Simulation summary

When monoclinic Ag4Au4Al (space group Cm) (+2% isotropic strain within the (001) plane) is calculated with PET-MAD-S 1.6 (machine-learned potential), the atomic volume is 17 Å³ per atom.

We ran DFT (r2SCAN) on RbC2O2 (space group C2/m) and found that its energy above the convex hull is 247 meV/atom, its E_coh is 5.44 eV atom⁻¹ and its mass per unit volume is 2.87 g/cc.

We ran r2SCAN+rVV10 on monoclinic Tl2TeO2F4 (space group C2/m) and found that its electron DOS mass m_de is 1.2 m0, its effective density of states in the conduction band at 300 K is 3.1e+19 cm^-3, its CB1–CB2 separation is 2.20 eV, its effective mass of holes is 2.1 m0, its valence-band density-of-states effective mass is 4.9 m0 and its N_v at 300 K is 2.7e+20 cm^-3.

We ran DFT (r2SCAN) on tetragonal LiPaPt6 (space group P4/mmm) and found that its Re(ε) at 633 nm is 8.7 and its imaginary relative permittivity (2nk) at 633 nm is 23.

We ran HSE06+D3 on orthorhombic PbH3Br (space group Cmc21) (at 7.5 GPa) and found that its a-axis length is 6.694 angstrom, its cell parameter along the b axis is 5.416 angstrom, its lattice parameter c is 8.062 angstrom, its mass per unit volume is 6.593 g/cc, its nearest-neighbor distance averaged over all atoms is 1.839 angstrom and its shortest bond length from Br to its first coordination sphere is 2.321 angstrom.

We ran r2SCAN+rVV10 on triclinic Cs4Th2(P2S6)3 (space group P-1) and found that its heat of formation is -1.1 eV atom⁻¹.

When cubic Ba2RhSbO6 (space group Fm-3m) is calculated with DFT (r2SCAN), the Sb–O nearest-neighbor distance is 1.98 angstrom, the Rh–O nearest-neighbor distance is 2.08 angstrom and the Ba–O nearest-neighbor distance is 2.87 angstrom.

When tetragonal Cd9Li (space group P4/mmm) (with the lattice vectors of Ag9Li) is calculated with DFT (PBEsol), the lowest zone-center optical phonon frequency (negative if imaginary) is 22.35 cm-1.

When trigonal KLaCdCl6 (space group P-31c) is calculated with r2SCAN+rVV10, the energy above the convex hull is 82 meV/atom, the E_coh is 3.80 eV atom⁻¹ and the mass per unit volume is 3.00 g/cc.

We ran DFT (r2SCAN) on orthorhombic La7PN5 (space group Cmcm) and found that its calculated bandgap energy is 0.0 eV.

We ran r2SCAN+rVV10 on monoclinic Ba2Pd2As (space group C2/m) and found that its CIELAB lightness L* is 70, its a* (CIELAB colour) is -2, its b* (CIELAB color) is 1 and its C* is 2.

We ran hybrid DFT (HSE06) on C2H5CuINS (space group P31c) and found that its calculated E_g (direct) is 2.57 eV, its bandgap calculated with spin–orbit coupling (SOC) is 2.47 eV and its calculated smallest same-k valence-to-conduction gap with SOC is 2.47 eV.

When monoclinic TlHoSiS4 (space group P21/m) is calculated with r2SCAN+rVV10, the sulfur 3p band centre (filled states only, valence band top at zero) is -2.12 eV.

We ran DFT (r2SCAN) on monoclinic Co3GaSn5 (space group C2/m) and found that its magnetization is 0.072 T and its spin polarization at the Fermi level is 59 %.

We ran DFT (r2SCAN) on tetragonal BaLaAu4 (space group I-4m2) and found that its density of states at the Fermi level is 0.54 per eV per atom.

We ran hybrid DFT (HSE06) on Rb3NaU2S6 (space group C2/m) and found that its calculated bandgap energy is 2.4 eV.